[derived from G0W0 with the Bethe-Salpeter equation (from r²SCAN)] tetragonal CsScS4H4 in I-4: calculated absolute deviation of the optical gap from 4.4 eV = 0.07 eV